First-principles data

crystal  symmetry  functional  resistivity times mean free path along worst axis [×10⁻¹⁶ Ω m²]
TiRh$_2$  Pnma, orthorhombic  r²SCAN  31.3